DFT results

## Rb4Hf3S14 (C2/c, monoclinic)
r²SCAN+rVV10 shifted to the HSE06 gap results
direct-transition absorption onset at α = 1 × 10⁴ cm⁻¹: 2.87 eV
calculated absorption onset relative to the band gap: 0.02 eV
direct absorption coefficient at 589 nm: 0.00 per μm
ideal solar cell efficiency for a 0.5 μm thick absorber with direct absorption only: 6.0 %

## Ac2FeRhO6 (P21/c, monoclinic)
r²SCAN+U shifted to the HSE06 gap results
direct-transition absorption onset at α = 1 × 10⁴ cm⁻¹: 2.97 eV
calculated absorption onset relative to the band gap: 0.17 eV
direct-transition absorption onset at α = 10 × 10⁴ cm⁻¹: 3.12 eV
direct absorption coefficient at 589 nm: 0.00 per μm
ideal solar cell efficiency for a 0.5 μm thick absorber with direct absorption only: 4.8 %

## K2TeS3 (P21/c)
r²SCAN+rVV10 shifted to the HSE06 gap results
direct-transition absorption onset at α = 1 × 10⁴ cm⁻¹: 3.28 eV
calculated absorption onset relative to the band gap: 0.04 eV
direct-transition absorption onset at α = 10 × 10⁴ cm⁻¹: 3.62 eV
direct absorption coefficient at 589 nm: 0.00 per μm
ideal solar cell efficiency for a 0.5 μm thick absorber with direct absorption only: 2.3 %

## LiVHP2O7 (P-1, triclinic)
r²SCAN+U shifted to the HSE06 gap results
direct-transition absorption onset at α = 1 × 10⁴ cm⁻¹: 4.87 eV
calculated absorption onset relative to the band gap: 0.88 eV
direct-transition absorption onset at α = 10 × 10⁴ cm⁻¹: 8.11 eV
direct absorption coefficient at 589 nm: 0.00 per μm
ideal solar cell efficiency for a 0.5 μm thick absorber with direct absorption only: 0.0 %

## PbLaInCl6 (P-31c)
r²SCAN+rVV10 shifted to the HSE06 gap results
direct-transition absorption onset at α = 1 × 10⁴ cm⁻¹: 4.38 eV
calculated absorption onset relative to the band gap: 0.06 eV
direct-transition absorption onset at α = 10 × 10⁴ cm⁻¹: 4.61 eV
direct absorption coefficient at 589 nm: 0.00 per μm
ideal solar cell efficiency for a 0.5 μm thick absorber with direct absorption only: 0.0 %

## BaAlPaO5 (C2/c, monoclinic)
r²SCAN shifted to the HSE06 gap results
direct-transition absorption onset at α = 1 × 10⁴ cm⁻¹: 5.65 eV
calculated absorption onset relative to the band gap: 0.34 eV
direct-transition absorption onset at α = 10 × 10⁴ cm⁻¹: 6.01 eV
direct absorption coefficient at 589 nm: 0.00 per μm
ideal solar cell efficiency for a 0.5 μm thick absorber with direct absorption only: 0.0 %

## RbPmF4 (Pnma)
r²SCAN shifted to the HSE06 gap results
remark: 4f levels left out
direct-transition absorption onset at α = 1 × 10⁴ cm⁻¹: 9.32 eV
calculated absorption onset relative to the band gap: 0.16 eV
direct-transition absorption onset at α = 10 × 10⁴ cm⁻¹: 10.02 eV
direct absorption coefficient at 589 nm: 0.00 per μm
ideal solar cell efficiency for a 0.5 μm thick absorber with direct absorption only: 0.0 %

## AlRuF6 (R-3, rhombohedral)
r²SCAN shifted to the HSE06 gap results
direct-transition absorption onset at α = 1 × 10⁴ cm⁻¹: 2.87 eV
calculated absorption onset relative to the band gap: 0.04 eV
direct-transition absorption onset at α = 10 × 10⁴ cm⁻¹: 6.79 eV
direct absorption coefficient at 589 nm: 0.00 per μm
ideal solar cell efficiency for a 0.5 μm thick absorber with direct absorption only: 1.5 %

## Mg3Ni3PtO8 (R-3m)
r²SCAN+U shifted to the HSE06 gap results
direct-transition absorption onset at α = 1 × 10⁴ cm⁻¹: 4.81 eV
calculated absorption onset relative to the band gap: 0.66 eV
direct-transition absorption onset at α = 10 × 10⁴ cm⁻¹: 5.11 eV
direct absorption coefficient at 589 nm: 0.00 per μm
ideal solar cell efficiency for a 0.5 μm thick absorber with direct absorption only: 0.0 %

## La3VO5(OH)3 (P21/m)
r²SCAN+U shifted to the HSE06 gap results
direct-transition absorption onset at α = 1 × 10⁴ cm⁻¹: 4.18 eV
calculated absorption onset relative to the band gap: 0.71 eV
direct-transition absorption onset at α = 10 × 10⁴ cm⁻¹: 6.15 eV
direct absorption coefficient at 589 nm: 0.00 per μm
ideal solar cell efficiency for a 0.5 μm thick absorber with direct absorption only: 0.3 %

## Fe2ZrF8 (C2/m)
r²SCAN+U shifted to the HSE06 gap results
direct-transition absorption onset at α = 1 × 10⁴ cm⁻¹: 3.91 eV
calculated absorption onset relative to the band gap: 0.15 eV
direct-transition absorption onset at α = 10 × 10⁴ cm⁻¹: 6.43 eV
direct absorption coefficient at 589 nm: 0.00 per μm
ideal solar cell efficiency for a 0.5 μm thick absorber with direct absorption only: 0.1 %

## vanadium(IV) carbonate (P-1, triclinic)
r²SCAN+U+rVV10 shifted to the HSE06 gap results
direct-transition absorption onset at α = 1 × 10⁴ cm⁻¹: 2.92 eV
calculated absorption onset relative to the band gap: 0.25 eV
direct-transition absorption onset at α = 10 × 10⁴ cm⁻¹: 3.67 eV
direct absorption coefficient at 589 nm: 0.00 per μm
ideal solar cell efficiency for a 0.5 μm thick absorber with direct absorption only: 3.7 %

## Ra2BrCl3 (P-4m2)
r²SCAN+rVV10 shifted to the HSE06 gap results
direct-transition absorption onset at α = 1 × 10⁴ cm⁻¹: 6.13 eV
calculated absorption onset relative to the band gap: 0.11 eV
direct-transition absorption onset at α = 10 × 10⁴ cm⁻¹: 6.94 eV
direct absorption coefficient at 589 nm: 0.00 per μm
ideal solar cell efficiency for a 0.5 μm thick absorber with direct absorption only: 0.0 %

## TlCaP3O9 (P-6c2, hexagonal)
r²SCAN shifted to the HSE06 gap results
direct-transition absorption onset at α = 1 × 10⁴ cm⁻¹: 5.94 eV
calculated absorption onset relative to the band gap: 0.27 eV
direct-transition absorption onset at α = 10 × 10⁴ cm⁻¹: 6.01 eV
direct absorption coefficient at 589 nm: 0.00 per μm
ideal solar cell efficiency for a 0.5 μm thick absorber with direct absorption only: 0.0 %

## K2NaH3 (P-3m1)
r²SCAN shifted to the HSE06 gap results
direct-transition absorption onset at α = 1 × 10⁴ cm⁻¹: 4.59 eV
calculated absorption onset relative to the band gap: 0.12 eV
direct-transition absorption onset at α = 10 × 10⁴ cm⁻¹: 4.69 eV
direct absorption coefficient at 589 nm: 0.00 per μm
ideal solar cell efficiency for a 0.5 μm thick absorber with direct absorption only: 0.0 %

## Sm(NH2SO3)3·2H2O (P-1)
r²SCAN+rVV10 shifted to the HSE06 gap results
remark: 4f levels left out
direct-transition absorption onset at α = 1 × 10⁴ cm⁻¹: 7.71 eV
calculated absorption onset relative to the band gap: 0.18 eV
direct-transition absorption onset at α = 10 × 10⁴ cm⁻¹: 8.01 eV
direct absorption coefficient at 589 nm: 0.00 per μm
ideal solar cell efficiency for a 0.5 μm thick absorber with direct absorption only: 0.0 %

## TlAg2CeBr6 (R3, rhombohedral)
r²SCAN+U shifted to the HSE06 gap results
direct-transition absorption onset at α = 1 × 10⁴ cm⁻¹: 3.91 eV
calculated absorption onset relative to the band gap: 0.39 eV
direct-transition absorption onset at α = 10 × 10⁴ cm⁻¹: 5.10 eV
direct absorption coefficient at 589 nm: 0.00 per μm
ideal solar cell efficiency for a 0.5 μm thick absorber with direct absorption only: 0.5 %

## C6H4N4O3Zn (P21/c, monoclinic)
r²SCAN+rVV10 shifted to the HSE06 gap results
direct-transition absorption onset at α = 1 × 10⁴ cm⁻¹: 4.30 eV
calculated absorption onset relative to the band gap: 0.08 eV
direct-transition absorption onset at α = 10 × 10⁴ cm⁻¹: 4.31 eV
direct absorption coefficient at 589 nm: 0.00 per μm
ideal solar cell efficiency for a 0.5 μm thick absorber with direct absorption only: 0.0 %

## C22H30MgO10 (P-1, triclinic)
r²SCAN+rVV10 shifted to the HSE06 gap results
direct-transition absorption onset at α = 1 × 10⁴ cm⁻¹: 4.52 eV
calculated absorption onset relative to the band gap: 0.05 eV
direct-transition absorption onset at α = 10 × 10⁴ cm⁻¹: 4.62 eV
direct absorption coefficient at 589 nm: 0.00 per μm
ideal solar cell efficiency for a 0.5 μm thick absorber with direct absorption only: 0.0 %

## C10H10O5Pb (P-1, triclinic)
r²SCAN+rVV10 shifted to the HSE06 gap results
direct-transition absorption onset at α = 1 × 10⁴ cm⁻¹: 4.81 eV
calculated absorption onset relative to the band gap: 0.14 eV
direct-transition absorption onset at α = 10 × 10⁴ cm⁻¹: 5.28 eV
direct absorption coefficient at 589 nm: 0.00 per μm
ideal solar cell efficiency for a 0.5 μm thick absorber with direct absorption only: 0.0 %

## mullite-type PbAlO(BO3)
r²SCAN shifted to the HSE06 gap results
direct-transition absorption onset at α = 1 × 10⁴ cm⁻¹: 4.72 eV
calculated absorption onset relative to the band gap: 0.68 eV
direct-transition absorption onset at α = 10 × 10⁴ cm⁻¹: 4.77 eV
direct absorption coefficient at 589 nm: 0.00 per μm
ideal solar cell efficiency for a 0.5 μm thick absorber with direct absorption only: 0.0 %

## samarium oxyiodide (P4/nmm, tetragonal)
r²SCAN+rVV10 shifted to the HSE06 gap results
remark: 4f levels left out
direct-transition absorption onset at α = 1 × 10⁴ cm⁻¹: 5.23 eV
calculated absorption onset relative to the band gap: 0.62 eV
direct-transition absorption onset at α = 10 × 10⁴ cm⁻¹: 5.30 eV
direct absorption coefficient at 589 nm: 0.00 per μm
ideal solar cell efficiency for a 0.5 μm thick absorber with direct absorption only: 0.0 %

## Mn4(C2O4)(PO4)2·2H2O (P21/c, monoclinic)
r²SCAN+U+rVV10 shifted to the HSE06 gap results
direct-transition absorption onset at α = 1 × 10⁴ cm⁻¹: 4.32 eV
calculated absorption onset relative to the band gap: 0.62 eV
direct-transition absorption onset at α = 10 × 10⁴ cm⁻¹: 6.42 eV
direct absorption coefficient at 589 nm: 0.00 per μm
ideal solar cell efficiency for a 0.5 μm thick absorber with direct absorption only: 0.2 %

## CaMn3Cl8 (R-3m, rhombohedral)
r²SCAN+U+rVV10 shifted to the HSE06 gap results
direct-transition absorption onset at α = 1 × 10⁴ cm⁻¹: 5.94 eV
calculated absorption onset relative to the band gap: 1.02 eV
direct-transition absorption onset at α = 10 × 10⁴ cm⁻¹: 6.55 eV
direct absorption coefficient at 589 nm: 0.00 per μm
ideal solar cell efficiency for a 0.5 μm thick absorber with direct absorption only: 0.0 %

## KPdZrF7 (Pnna, orthorhombic)
r²SCAN shifted to the HSE06 gap results
direct-transition absorption onset at α = 1 × 10⁴ cm⁻¹: 4.08 eV
calculated absorption onset relative to the band gap: 0.02 eV
direct-transition absorption onset at α = 10 × 10⁴ cm⁻¹: 4.30 eV
direct absorption coefficient at 589 nm: 0.00 per μm
ideal solar cell efficiency for a 0.5 μm thick absorber with direct absorption only: 0.0 %

## C8H5ClN2O (P21/c, monoclinic)
r²SCAN+rVV10 shifted to the HSE06 gap results
direct-transition absorption onset at α = 1 × 10⁴ cm⁻¹: 3.28 eV
calculated absorption onset relative to the band gap: 0.08 eV
direct-transition absorption onset at α = 10 × 10⁴ cm⁻¹: 3.35 eV
direct absorption coefficient at 589 nm: 0.00 per μm
ideal solar cell efficiency for a 0.5 μm thick absorber with direct absorption only: 2.4 %

## Ba2HfF8 (Pnma, orthorhombic)
r²SCAN shifted to the HSE06 gap results
direct-transition absorption onset at α = 1 × 10⁴ cm⁻¹: 9.31 eV
calculated absorption onset relative to the band gap: 0.08 eV
direct-transition absorption onset at α = 10 × 10⁴ cm⁻¹: 10.02 eV
direct absorption coefficient at 589 nm: 0.00 per μm
ideal solar cell efficiency for a 0.5 μm thick absorber with direct absorption only: 0.0 %

## Ba2CePoO6 (R-3, rhombohedral)
r²SCAN shifted to the HSE06 gap results
direct-transition absorption onset at α = 1 × 10⁴ cm⁻¹: 3.28 eV
calculated absorption onset relative to the band gap: 0.48 eV
direct-transition absorption onset at α = 10 × 10⁴ cm⁻¹: 3.55 eV
direct absorption coefficient at 589 nm: 0.00 per μm
ideal solar cell efficiency for a 0.5 μm thick absorber with direct absorption only: 2.4 %

## trigonal cesium antimony chloride (P-3m1, trigonal)
r²SCAN+rVV10 shifted to the HSE06 gap results
direct-transition absorption onset at α = 1 × 10⁴ cm⁻¹: 3.03 eV
calculated absorption onset relative to the band gap: 0.14 eV
direct-transition absorption onset at α = 10 × 10⁴ cm⁻¹: 3.24 eV
direct absorption coefficient at 589 nm: 0.00 per μm
ideal solar cell efficiency for a 0.5 μm thick absorber with direct absorption only: 4.0 %

## BiXeF9 (P-1, triclinic)
r²SCAN+rVV10 shifted to the HSE06 gap results
direct-transition absorption onset at α = 1 × 10⁴ cm⁻¹: 3.89 eV
calculated absorption onset relative to the band gap: 0.03 eV
direct absorption coefficient at 589 nm: 0.00 per μm
ideal solar cell efficiency for a 0.5 μm thick absorber with direct absorption only: 0.1 %

## Mg3Te2Se (Cc, monoclinic)
r²SCAN+rVV10 shifted to the HSE06 gap results
direct-transition absorption onset at α = 1 × 10⁴ cm⁻¹: 3.29 eV
calculated absorption onset relative to the band gap: 0.09 eV
direct-transition absorption onset at α = 10 × 10⁴ cm⁻¹: 4.26 eV
direct absorption coefficient at 589 nm: 0.00 per μm
ideal solar cell efficiency for a 0.5 μm thick absorber with direct absorption only: 2.3 %

## AgCoRhF6 (P312, trigonal)
r²SCAN+U shifted to the HSE06 gap results
direct-transition absorption onset at α = 1 × 10⁴ cm⁻¹: 3.76 eV
calculated absorption onset relative to the band gap: 0.01 eV
direct-transition absorption onset at α = 10 × 10⁴ cm⁻¹: 3.90 eV
direct absorption coefficient at 589 nm: 0.00 per μm
ideal solar cell efficiency for a 0.5 μm thick absorber with direct absorption only: 0.4 %